Computed values

Formula; Space group; Method; net moment μ_net not counting the 4f electrons of Pr and Tb [μB per formula unit]
Ce3Pr2TbN6; C2/m; DFT-r2SCAN; 0.00